First-principles data

β-In0.25Al0.75GaO3/β-In0.5Al1.5O3 heterojunction, strained to β-In0.5Al1.5O3 (001)
functional: a dielectric-dependent hybrid + SOC
conduction band lineup (β-In0.5Al1.5O3 measured from β-In0.25Al0.75GaO3): 0.396 eV
theoretical Eg(β-In0.25Al0.75GaO3): 5.49 eV
theoretical Eg(β-In0.5Al1.5O3): 6.10 eV

InP₀.₂₅As₀.₇₅/Al₀.₂₅In₀.₇₅P heterojunction, strained to InP (001)
functional: HSE06 + SOC
conduction band lineup (Al0.25In0.75P measured from InP0.25As0.75): 0.682 eV
valence band lineup (InP0.25As0.75 measured from Al0.25In0.75P): 0.506 eV
theoretical Eg(InAs₀.₇₅P₀.₂₅): 0.570 eV
theoretical Eg(In₀.₇₅Al₀.₂₅P): 1.76 eV

Ga₀.₅In₀.₅As/In₀.₁₈₇₅Al₀.₈₁₂₅As₀.₇₅Sb₀.₂₅ heterojunction, strained to InP (001)
functional: HSE06 + SOC
conduction band lineup (In0.1875Al0.8125As0.75Sb0.25 measured from Ga0.5In0.5As): 0.864 eV
valence band lineup (Ga0.5In0.5As measured from In0.1875Al0.8125As0.75Sb0.25): 0.116 eV
theoretical Eg(In₀.₅Ga₀.₅As): 0.652 eV
theoretical Eg(In₀.₁₈₇₅Al₀.₈₁₂₅As₀.₇₅Sb₀.₂₅): 1.63 eV

Ge/Ge₀.₃₇₅Si₀.₆₂₅ heterojunction, strained to Si₀.₃₇₅Ge₀.₆₂₅ (001)
functional: HSE06 + SOC
conduction band lineup (Ge0.375Si0.625 measured from Ge): -0.387 eV
valence band lineup (Ge measured from Ge0.375Si0.625): 0.542 eV
theoretical Eg(Ge): 0.695 eV
theoretical Eg(Si₀.₆₂₅Ge₀.₃₇₅): 0.849 eV